Computed values

Q: What does LDA give for trigonal ZrTi$_2$Pt$_3$Si$_3$ (space group P3m1) (remark: doubtful: it includes the strain energy of another functional's geometry)?
A: The formation energy per atom is -0.99 eV/atom.

Task: estimate the r2SCAN result for the (111) facet of η-carbide Mo$_4$Co$_2$C.
Answer: H adsorption energy (r2SCAN) -0.84 eV

Q: What does r2SCAN+rVV10 give for amorphous Si75Ca25 oxynitride with 51% N (remark: a learned potential made the glass; this method failed its lab check; its conductivities tend to be low)?
A: The Allen-Feldman thermal conductivity at 100 K is 0.430 W/(m K), the Allen-Feldman thermal conductivity at 150 K is 0.633 W/(m K), the Allen-Feldman thermal conductivity at 200 K is 0.780 W/(m K), the Allen-Feldman thermal conductivity at 250 K is 0.887 W/(m K), the Allen-Feldman thermal conductivity at 400 K is 1.08 W/(m K) and the Allen-Feldman thermal conductivity at 500 K is 1.14 W/(m K).

Q: What does r2SCAN give for orthorhombic CaIrPd (space group Imma)?
A: The L* is 82, the colour parameter a* is 2, the CIELAB b* (+ yellow, − blue) is 2 and the C* value in CIELAB color space is 3.

Q: What does HSE06 + spin-orbit coupling give for p-type carriers in rhombohedral InP$_3$ (space group R$\bar{3}$m)?
A: The Seebeck coefficient α for a doping density of 1e+18/cm³ at room temperature is 6 μV/K, the Seebeck coefficient α for a doping density of 1e+19/cm³ at room temperature is 6 μV/K, the Seebeck coefficient α for a doping density of 1e+20/cm³ at room temperature is 8 μV/K and the Seebeck coefficient α for a doping density of 1e+21/cm³ at room temperature is 28 μV/K.

Q: What does r2SCAN+U, scaled to measurement give for trigonal Mg$_5$O(OH)$_8$ (space group P$\bar{3}$m1)?
A: The Mn²⁺ emission energy (r2SCAN+U) is 1.66 eV.

Task: estimate the r2SCAN+rVV10 result for rhombohedral Y$_3$C$_2$ (space group R$\bar{3}$m).
Answer: C11 168 GPa, C12 46.8 GPa, C13 11.8 GPa, C33 89.5 GPa, C44 0.3 GPa and C14 -2.2 GPa

Q: What does r2SCAN+U+rVV10 give for BaMnO2At (space group Cmcm)?
A: The EFG tensor eigenvalue V$_{zz}$ for Ba is -7.21 ×10²¹ V/m², the Ba quadrupolar asymmetry parameter η$_Q$ is 0.17, the absolute value of the nuclear quadrupole coupling constant of barium is 41.1 MHz, the highest Ba NQR frequency is 20.7 MHz, the EFG tensor eigenvalue V$_{zz}$ for Mn is 9.97 ×10²¹ V/m² and the Mn quadrupolar asymmetry parameter η$_Q$ is 0.22.

Q: What does r2SCAN give for rhombohedral Ba$_3$Pt$_8$Au (space group R3m)?
A: The average interband ε₂ between 800 and 2500 nm is 23.

Q: What does r2SCAN+rVV10 give for orthorhombic MoRu$_2$Co (space group Pmm2)?
A: The density of electronic states g(E) within roughly 0.2 eV on either side of the Fermi level is 0.795 states/eV per atom.

Q: What does r2SCAN give for rhombohedral PdPtAu$_2$ (space group R3m)?
A: The formation energy per atom is -0.01 eV/atom.

Task: estimate the r2SCAN+rVV10 with HSE06 band edges result for a film of cubic Ge(111) on hexagonal InN(10$\bar{1}$0).
Answer: hole barrier from Ge into InN 1.43 eV and electron barrier from InN into Ge 1.42 eV

Q: What does PET-OMat-S (machine-learned potential) give for orthorhombic Fe$_3$Ni$_3$Zn$_2$C$_2$ (space group Fmmm)?
A: The G$_{VRH}$ is 88.78 GPa, the Young's modulus (Voigt–Reuss–Hill average) is 231.4 GPa, the highest Γ-point phonon frequency of the simulation cell is 783.5 cm^-1, the mixing energy relative to Fe$_3$ZnC and Ni$_3$ZnC in the Pm$\bar{3}$m structure is 6.071 meV/atom, the Poisson's ratio (Voigt–Reuss–Hill average) is 0.303 and the longitudinal sound velocity v$_l$ (polycrystalline) is 6.346 km/s.

Task: estimate the LDA result for Hg3MgSeTe3 (space group Pmm2) (remark: doubtful: it includes the strain energy of another functional's geometry).
Answer: formation energy per atom -0.32 eV/atom

Q: What does PBEsol give for orthorhombic BaLaCuS$_2$Se (space group Cmcm)?
A: The hole effective mass (harmonic mean over directions) is 0.642 m₀.

Q: What does PBEsol give for LiNbO3 (space group C2/m)?
A: The G$_{VRH}$ is 39.69 GPa, the Young's modulus (Voigt–Reuss–Hill average) is 102.5 GPa, the Poisson's ratio (Voigt–Reuss–Hill average) is 0.291, the longitudinal sound velocity v$_l$ (polycrystalline) is 5.700 km/s and the polycrystalline transverse sound velocity is 3.094 km/s.
As measured, LiNbO3 (R3c) has a shear modulus of 68 GPa, a Young's modulus of 170 GPa, a longitudinal speed of sound of 6570 m/s and a transverse speed of sound of 3600 m/s, or 3.6 km/s (single crystal, quasi-shear wave, about 5 deg from Z axis in Y-Z plane). As measured, LiNbO3 (trigonal, R3c) has a Poisson's ratio of 0.258 (single crystal, 293 K, Hill average of single-crystal constants, adiabatic, resonance).

Q: What does revPBE+D3 give for Cs2AgBiCl6 double perovskite (space group Fm-3m)?
A: The formation energy per atom is -1.48 eV/atom.

Q: What does r2SCAN with HSE06 band edges give for a Sb vacancy in half-Heusler ScPdSb (space group F$\bar{4}$3m) (remark: further charges may be stable)?
A: The charge-state transition level (1+/0) referenced to the VBM is 0.11 eV and the charge-state transition level (1+/0) under the CBM is 0.36 eV.

Q: What does r2SCAN give for rhombohedral Sc$_2$Co$_3$Ir (space group R$\bar{3}$m)?
A: The Sc magnetic moment is -0.30 μB, the Co magnetic moment is 1.74 μB and the Ir magnetic moment is 0.23 μB.

Q: What does r2SCAN give for orthorhombic Ni$_5$AuAl$_6$ (space group Cmmm)?
A: The C11 is 298 GPa, the C12 is 64.1 GPa, the C13 is 152 GPa, the C22 is 292 GPa, the C23 is 149 GPa and the C33 is 209 GPa.

Task: estimate the r2SCAN+rVV10 result for triclinic CuC$_4$N$_{10}$H$_{10}$Br$_2$ (space group P$\bar{1}$).
Answer: incompressibility 19 GPa

Task: estimate the r2SCAN+U result for triclinic Cu$_2$NiMn$_3$(PO$_4$)$_6$ (space group P1).
Answer: magnetization M 0.00 μB per atom

Task: estimate the r2SCAN result for monoclinic Ca$_3$Zn$_2$As$_4$ (space group C2/m).
Answer: C44 41.9 GPa, C55 35.7 GPa, C66 25.9 GPa, C15 2.3 GPa, C25 -0.2 GPa and C35 10.2 GPa

Task: estimate the r2SCAN result for HfZrSnN (space group P-6m2).
Answer: density of states at the Fermi level with spin-orbit coupling 0.40 per eV per atom